| formula | symmetry | method | result |
|---|---|---|---|
| ZrTiCoPd | P4mm | r2SCAN | electric field gradient Vzz at Pd -8.14 ×10²¹ V/m²; EFG asymmetry (Pd) 0.00; size of the Pd NMR quadrupolar coupling CQ 130 MHz; highest-frequency Pd NQR line 39.0 MHz |
| BaSr2Ag9 | R-3m | r2SCAN | electric field gradient Vzz at Ba 10.9 ×10²¹ V/m²; EFG asymmetry (Ba) 0.00; size of the Ba NMR quadrupolar coupling CQ 62.5 MHz; highest-frequency Ba NQR line 31.2 MHz |
| KAgSe | P63/mmc | r2SCAN+rVV10 | electric field gradient Vzz at K -0.39 ×10²¹ V/m²; EFG asymmetry (K) 0.00; size of the K NMR quadrupolar coupling CQ 0.572 MHz; highest-frequency K NQR line 0.286 MHz; electric field gradient Vzz at Ag 18.9 ×10²¹ V/m²; EFG asymmetry (Ag) 0.00 |
| Cs3ICl2 | P-3m1 | r2SCAN+rVV10 | electric field gradient Vzz at I 3.58 ×10²¹ V/m²; EFG asymmetry (I) 0.00; size of the I NMR quadrupolar coupling CQ 59.6 MHz; highest-frequency I NQR line 17.9 MHz; electric field gradient Vzz at Cl -0.32 ×10²¹ V/m²; EFG asymmetry (Cl) 0.00 |
| Mg5Au6Sn | Cmmm | r2SCAN | electric field gradient Vzz at Sn 2.55 ×10²¹ V/m²; EFG asymmetry (Sn) 0.80 |
| ZrNiAl2 | Cmcm | r2SCAN | electric field gradient Vzz at Zr -5.50 ×10²¹ V/m²; EFG asymmetry (Zr) 0.45; size of the Zr NMR quadrupolar coupling CQ 23.4 MHz; highest-frequency Zr NQR line 6.78 MHz; electric field gradient Vzz at Ni 4.04 ×10²¹ V/m²; EFG asymmetry (Ni) 0.29 |
| Rb2CuZnF6 | Pmmm | r2SCAN+U | electric field gradient Vzz at Rb -0.58 ×10²¹ V/m²; EFG asymmetry (Rb) 0.63; size of the Rb NMR quadrupolar coupling CQ 1.86 MHz; highest-frequency Rb NQR line 0.992 MHz; electric field gradient Vzz at Cu 34.0 ×10²¹ V/m²; EFG asymmetry (Cu) 0.23 |
| Ti3Si | Pmmn | r2SCAN | electric field gradient Vzz at Si -1.65 ×10²¹ V/m²; EFG asymmetry (Si) 0.88 |
| Y3ReB7 | Cmcm | r2SCAN | electric field gradient Vzz at Re -8.44 ×10²¹ V/m²; EFG asymmetry (Re) 0.17; size of the Re NMR quadrupolar coupling CQ 396 MHz; highest-frequency Re NQR line 118 MHz |
| KCeSe4 | P4/nbm | r2SCAN+rVV10 | electric field gradient Vzz at K -0.69 ×10²¹ V/m²; EFG asymmetry (K) 0.00; size of the K NMR quadrupolar coupling CQ 1.00 MHz; highest-frequency K NQR line 0.502 MHz; electric field gradient Vzz at Se 54.1 ×10²¹ V/m²; EFG asymmetry (Se) 0.08 |
| Na2InPaTe4 | P2/m | r2SCAN+rVV10 | electric field gradient Vzz at In 2.68 ×10²¹ V/m²; EFG asymmetry (In) 0.09; size of the In NMR quadrupolar coupling CQ 50.1 MHz; highest-frequency In NQR line 8.34 MHz |
| Mg7Ag2Ga | P3m1 | r2SCAN | electric field gradient Vzz at Ga 3.30 ×10²¹ V/m²; EFG asymmetry (Ga) 0.00; size of the Ga NMR quadrupolar coupling CQ 13.6 MHz; highest-frequency Ga NQR line 6.82 MHz |
| CaBiAuSe3 | P21/m | r2SCAN+rVV10 | electric field gradient Vzz at Ca 0.36 ×10²¹ V/m²; EFG asymmetry (Ca) 0.08; size of the Ca NMR quadrupolar coupling CQ 0.355 MHz; highest-frequency Ca NQR line 0.076 MHz; electric field gradient Vzz at Bi -12.1 ×10²¹ V/m²; EFG asymmetry (Bi) 0.64 |
| Ni6SnGe | P4/mmm | r2SCAN | electric field gradient Vzz at Sn 1.91 ×10²¹ V/m²; EFG asymmetry (Sn) 0.00; electric field gradient Vzz at Ge -1.08 ×10²¹ V/m²; EFG asymmetry (Ge) 0.00; size of the Ge NMR quadrupolar coupling CQ 5.09 MHz; highest-frequency Ge NQR line 0.849 MHz |
| RbTlWBr6 | P-31c | r2SCAN+U+rVV10 | electric field gradient Vzz at Rb 1.56 ×10²¹ V/m²; EFG asymmetry (Rb) 0.00; size of the Rb NMR quadrupolar coupling CQ 5.03 MHz; highest-frequency Rb NQR line 2.51 MHz; electric field gradient Vzz at Tl 7.69 ×10²¹ V/m²; EFG asymmetry (Tl) 0.00 |
| Sc6Ge2P3Se | C2/m | r2SCAN | electric field gradient Vzz at Ge 9.60 ×10²¹ V/m²; EFG asymmetry (Ge) 0.33; size of the Ge NMR quadrupolar coupling CQ 45.5 MHz; highest-frequency Ge NQR line 7.52 MHz; electric field gradient Vzz at Se 2.14 ×10²¹ V/m²; EFG asymmetry (Se) 0.17 |
| AgAu5Al4 | Immm | r2SCAN | electric field gradient Vzz at Ag 1.00 ×10²¹ V/m² |
| Sr2La3Si7 | P-62m | r2SCAN | electric field gradient Vzz at Sr -0.62 ×10²¹ V/m²; EFG asymmetry (Sr) 0.00; size of the Sr NMR quadrupolar coupling CQ 4.58 MHz; highest-frequency Sr NQR line 0.763 MHz; electric field gradient Vzz at La 2.88 ×10²¹ V/m²; EFG asymmetry (La) 0.08 |
| Ba2PbAsP | P21/m | r2SCAN+rVV10 | electric field gradient Vzz at Pb -33.5 ×10²¹ V/m²; EFG asymmetry (Pb) 0.14; electric field gradient Vzz at As -12.2 ×10²¹ V/m²; EFG asymmetry (As) 0.33; size of the As NMR quadrupolar coupling CQ 91.7 MHz; highest-frequency As NQR line 46.7 MHz |
| Cs2Mo15S19 | R-3c | r2SCAN | electric field gradient Vzz at Cs -1.80 ×10²¹ V/m²; EFG asymmetry (Cs) 0.02; size of the Cs NMR quadrupolar coupling CQ 0.149 MHz; highest-frequency Cs NQR line 0.032 MHz |
| KInBrCl | P4mm | r2SCAN+rVV10 | electric field gradient Vzz at K -0.46 ×10²¹ V/m²; EFG asymmetry (K) 0.00; size of the K NMR quadrupolar coupling CQ 0.667 MHz; highest-frequency K NQR line 0.333 MHz; electric field gradient Vzz at In -2.63 ×10²¹ V/m²; EFG asymmetry (In) 0.00 |
| Li2TiOS2 | P21/c | r2SCAN | electric field gradient Vzz at Ti -2.75 ×10²¹ V/m²; EFG asymmetry (Ti) 0.23; size of the Ti NMR quadrupolar coupling CQ 16.4 MHz; highest-frequency Ti NQR line 3.50 MHz; electric field gradient Vzz at O -0.69 ×10²¹ V/m²; EFG asymmetry (O) 0.90 |
| NH4BAsO4F | Cc | r2SCAN+rVV10 | electric field gradient Vzz at F 14.6 ×10²¹ V/m²; EFG asymmetry (F) 0.06 |
| NiAgZn2 | R-3m | r2SCAN | electric field gradient Vzz at Zn -2.95 ×10²¹ V/m²; EFG asymmetry (Zn) 0.00; size of the Zn NMR quadrupolar coupling CQ 8.70 MHz; highest-frequency Zn NQR line 2.61 MHz |
| SrLaO2I | Cmcm | r2SCAN+rVV10 | electric field gradient Vzz at Sr 9.46 ×10²¹ V/m²; EFG asymmetry (Sr) 0.14; size of the Sr NMR quadrupolar coupling CQ 69.8 MHz; highest-frequency Sr NQR line 11.6 MHz; electric field gradient Vzz at La 17.7 ×10²¹ V/m²; EFG asymmetry (La) 0.16 |
| ZrPd6Sn | P4/mmm | r2SCAN | electric field gradient Vzz at Zr 0.76 ×10²¹ V/m²; EFG asymmetry (Zr) 0.00; size of the Zr NMR quadrupolar coupling CQ 3.21 MHz; highest-frequency Zr NQR line 0.964 MHz; electric field gradient Vzz at Sn 0.88 ×10²¹ V/m²; EFG asymmetry (Sn) 0.00 |
| Ni5CuSi3 | P63/mcm | r2SCAN | electric field gradient Vzz at Cu -1.71 ×10²¹ V/m²; EFG asymmetry (Cu) 0.00; size of the Cu NMR quadrupolar coupling CQ 9.10 MHz; highest-frequency Cu NQR line 4.55 MHz; electric field gradient Vzz at Si 3.41 ×10²¹ V/m²; EFG asymmetry (Si) 0.12 |
| SrPt2Sn2 | P21/m | r2SCAN | electric field gradient Vzz at Sr 2.73 ×10²¹ V/m²; EFG asymmetry (Sr) 0.80; size of the Sr NMR quadrupolar coupling CQ 20.1 MHz; highest-frequency Sr NQR line 3.17 MHz |
| SrCaAg4In2 | R-3m | r2SCAN | electric field gradient Vzz at Sr -2.08 ×10²¹ V/m²; EFG asymmetry (Sr) 0.00; size of the Sr NMR quadrupolar coupling CQ 15.3 MHz; highest-frequency Sr NQR line 2.55 MHz; electric field gradient Vzz at Ca -0.82 ×10²¹ V/m²; EFG asymmetry (Ca) 0.00 |
| Cs2TlMgCl5 | Immm | r2SCAN+rVV10 | electric field gradient Vzz at Mg 0.041 ×10²¹ V/m²; EFG asymmetry (Mg) 0.45; size of the Mg NMR quadrupolar coupling CQ 0.195 MHz; highest-frequency Mg NQR line 0.057 MHz |
| K2RhNp3O12 | P1 | r2SCAN+U | electric field gradient Vzz at Rh -15.2 ×10²¹ V/m²; EFG asymmetry (Rh) 0.25 |
| PrCuCd | P-62m | r2SCAN | electric field gradient Vzz at Cd 0.92 ×10²¹ V/m²; EFG asymmetry (Cd) 0.35 |